Computed values

DFT-r2SCAN predicts that Pt₃Hg₂Ga [P6/mmm] has a unit cell volume of 235.6 Å³, a number of formula units Z of 2 and a volume per atom of 19.63 Å³.